Simulation summary

PBEsol predicts that rhombohedral PbBeF₆ in R3̄ has a conventional cell volume (hexagonal axes) of 278.4 Å³, a number of formula units Z of 3 and a volume per atom of 11.60 Å³.

r2SCAN predicts that orthorhombic YBC₅ in Amm2 has a conventional cell volume (Z = 2) of 137.8 Å³.

PET-OMAD-S (machine-learned potential) predicts that hexagonal RhIn in P6₃/mmc has a conventional cell volume of 75.12 Å³, a number of atoms in the cell of 4 and a volume per atom of 18.78 Å³.

vdW-DF3-opt2 predicts that orthorhombic Cs₂H₂FI₃ in Fmm2 has a conventional cell volume of 1198 Å³ and a number of atoms in the cell of 32.

B3LYP predicts that pyrite-type OsS2 in Pa-3 has a conventional cell volume (Z = 4) of 185.6 Å³.

r2SCAN gives NaCl-type neptunium monotelluride a conventional cell volume (8 atoms) of 249.1 Å³.

SevenNet-l3i5 (machine-learned potential) predicts that YRu4P12 in Im-3 has a conventional cell volume of 528.3 Å³ and a number of atoms in the cell of 34.

r2SCAN predicts that LaPd2Zn2 in Fmmm has a conventional cell volume (20 atoms) of 388.6 Å³.

r2SCAN predicts that tetragonal Ti₄RuPd in P4/mmm has a conventional cell volume of 93.19 Å³ and a number of atoms in the cell of 6.

LDA gives trigonal Mo₄STe₇ in P3m1 a conventional cell volume of 272.9 Å³ and a number of formula units Z of 1.

PBE predicts that α-quartz germanium oxide has a conventional cell volume (Z = 3) of 129.3 Å³ and a volume per atom of 14.36 Å³.

r2SCAN predicts that tetragonal ThAu₂Al₂ in P4/nmm has a conventional cell volume of 201.2 Å³ and a number of atoms in the cell of 10.

r2SCAN gives orthorhombic MgFeCo in Imma a conventional cell volume (Z = 4) of 166.8 Å³ and a volume per atom of 13.90 Å³.

r2SCAN predicts that SrPdN in P42/mmc has a conventional cell volume of 112.3 Å³ and a number of formula units Z of 2.

HSE06 gives orthorhombic SrMg₂O₃ in Immm a conventional cell volume of 146.2 Å³, a number of atoms in the cell of 12 and a volume per atom of 12.18 Å³.

MACE-MPA-0 (machine-learned potential) predicts that CeRh2P2 in P4/nmm has a conventional cell volume (10 atoms) of 165.2 Å³.

r2SCAN predicts that cubic Sn₃Sb₂Te₃ in Pm3̄m has a conventional cell volume (Z = 1) of 248.2 Å³.

r2SCAN+rVV10 gives monoclinic BaAs₂Se₄ in P2₁/c a conventional cell volume of 1555 Å³ and a number of atoms in the cell of 56.

vdW-DF3-opt2 gives trigonal Sn₃Hg₂PbS₆ in P3̄1m a conventional cell volume of 287.5 Å³ and a number of atoms in the cell of 12.

r2SCAN+rVV10 predicts that RbMg2Cd2Sb3 in P-4m2 has a conventional cell volume of 245.2 Å³ and a number of formula units Z of 1.

r2SCAN+D4 gives hexagonal LiAuC₂ in P6̄m2 a conventional cell volume (4 atoms) of 63.24 Å³ and a volume per atom of 15.81 Å³.

r2SCAN gives orthorhombic Pt₂AgGa in Fmmm a conventional cell volume (16 atoms) of 245.4 Å³.

PET-OMAD-S (machine-learned potential) gives tetragonal hafnium diantimonide (HfSb₂) in P4/nmm a conventional cell volume (Z = 2) of 141.3 Å³.

MACE-MPA-0 (machine-learned potential) predicts that MnS2 in Pa-3 has a conventional cell volume (Z = 4) of 164.2 Å³.

PET-OMat-S+D3(BJ) (machine-learned potential) predicts that trigonal tellurium in P3₁21 has a conventional cell volume of 98.20 Å³, a number of atoms in the cell of 3 and a volume per atom of 32.73 Å³.

PET-OMat-S (machine-learned potential) predicts that hexagonal ScNiAl in P6̄2m has a conventional cell volume (Z = 3) of 143.0 Å³.

r2SCAN predicts that thortveitite-type cadmium diarsenate has a conventional cell volume of 302.7 Å³ and a number of atoms in the cell of 22.

r2SCAN gives rhombohedral Zr₉C₈Sb₂ in R3̄m a conventional cell volume (hexagonal axes, 57 atoms) of 880.1 Å³ and a volume per atom of 15.44 Å³.

PBE+U gives trigonal Na₁₃AgNi₂O₉ in P3 a conventional cell volume (25 atoms) of 362.5 Å³.

HSE06 gives tetragonal Pt₂CuAl in I4/mmm a conventional cell volume (8 atoms) of 110.2 Å³.

r2SCAN predicts that orthorhombic Sr₂ZnAl in Amm2 has a conventional cell volume of 259.4 Å³, a number of atoms in the cell of 8 and a volume per atom of 32.42 Å³.

LDA predicts that RuO4 in C2/c has a conventional cell volume of 253.2 Å³ and a number of formula units Z of 4.